Simulation summary

| Crystal | Space group | Theory | Lattice specific heat Cv at 298 K (harmonic phonons, ML potential) [J/(mol K)] |
|---|---|---|---|
| monoclinic TiCr2O5 | C2/c | a learned potential, harmonic, at constant volume, without any electrons' part, on a structure that the potential relaxed and DFT didn't | 142.4 |